Na2AuZn3 (R-3m); DFT (r2SCAN); plasma frequency: 6.52 eV; rms Fermi velocity: 8.32 ×10⁵ m/s; resistivity times mean free path: 10.6 ×10⁻¹⁶ Ω m²; lowest plasma frequency: 6.34 eV; highest plasma frequency: 6.60 eV; resistivity times mean free path along best axis: 10.3 ×10⁻¹⁶ Ω m²